The (10-12) surface of Ca3Mg6SnGeSi3 (P63) was studied in r2SCAN meta-GGA, where its specific surface energy equals 0.92 J m-2. Within r2SCAN meta-GGA, a (1 1 2) slab of tetragonal CrNi6Cu (P4/mmm) is found to have a specific surface energy of 2.16 J m-2. A (10-10) slab of hexagonal Ba3YIr2O9 (P63/mmc) (2 Ba (out of Ba2Ir2) termination above 2 O, 2 O, 2 Ir (out of Ba2Ir2) and 4 O) was studied in r2SCAN meta-GGA, where its specific surface energy equals 1.34 J m-2. Within r2SCAN meta-GGA, the (11-1) surface of BaBiHf7O16 (P1) (remark: may be polar) is found to have a specific surface energy of 0.94 J m-2. Within r2SCAN meta-GGA, the (2-12) surface of Mg8Zn3GaSe12 (P1) is found to have a specific surface energy of 0.46 J m-2. A (1 0 1) slab of orthorhombic Sc5Si6 (Cmmm) was studied in r2SCAN meta-GGA, where its specific surface energy equals 1.22 J m-2. Within r2SCAN meta-GGA, a (1 1 0) slab of tetragonal Tl2Ba3O6 (I4/mmm) is found to have a specific surface energy of 0.59 J m-2. A (11-20) slab of trigonal BeCdSSe (P3m1) (t_film = 13.3 Å) was studied in HSE06 hybrid DFT, where its specific surface energy equals -0.11 J m-2. A (1 0 0) slab of monoclinic HfZrC (C2/m) was studied in DFT (PBEsol), where its specific surface energy equals 1.71 J m-2. Within DFT-LDA, the (010) surface of Ta2Co3Cu3 (Cm) (3.6 Å film) (remark: doubtful: it includes the strain energy of another functional's geometry) is found to have a specific surface energy of 2.93 J m-2. Within r2SCAN+rVV10, a (1 0 1) slab of tetragonal AgAuGa2Te4 (I-4) is found to have a specific surface energy of 0.37 J m-2. Within r2SCAN+U, a (01-12) slab of rhombohedral Bi2MnHfO6 (R3) is found to have a specific surface energy of 0.74 J m-2.